PtCr2O8 (space group P-3) / r2SCAN+rVV10 / interlayer sliding barrier: 7.75 meV/Å²
GaAgP2S6 (space group P312) / r2SCAN+rVV10 / interlayer sliding barrier: 1.14 meV/Å²